r²SCAN+rVV10 predicts that a Pa-3 SrN2O6(100)/Fm-3m CaO(100) junction has a work of interfacial separation of 0.33 J m-2, a shortest interfacial contact distance of 2.45 angstrom and an interfacial dipole shift of 0.48 eV.